orthorhombic HfZr2O in #52 / r2SCAN / volume 18 Å³ per atom
InAl5N6 in R3 / r2SCAN / volume 11 Å³ per atom
BaZrWN4 in P21/m / r2SCAN / volume 17 Å³ per atom
Ti2In in Cmcm / r2SCAN / volume 18 Å³ per atom
tetragonal Ag2AuIn in #123 / PBEsol / volume 18 Å³ per atom
orthorhombic HgTa4O11 in #46 / HSEsol / volume 12 Å³ per atom
B3N2Sb in R32 / r2SCAN+rVV10 / volume 15 Å³ per atom
trigonal MnPbTeO6 in #149 / PET-OMat-S (machine-learned potential) (remark: not the ground state) / volume 14 Å³ per atom
BaSr2Fe2N4 in Immm / r2SCAN / volume 19 Å³ per atom
orthorhombic K2EuF6 in #71 / r2SCAN / volume 17 Å³ per atom
rhombohedral CaLaON in #160 / r2SCAN / volume 17 Å³ per atom
V3Co5 in Cmmm / r2SCAN / volume 12 Å³ per atom
Ti3TaN in Pm-3m / PBEsol / volume 14 Å³ per atom
RbCa2NpO6 in R3 / r2SCAN / volume 16 Å³ per atom
KBiSTe in R3m, R3m order with 50% unlike pairs / PET-OMAD-S+D3(BJ) (machine-learned potential) / volume 29 Å³ per atom
tetragonal TiNbCu in #129 / r2SCAN / volume 15 Å³ per atom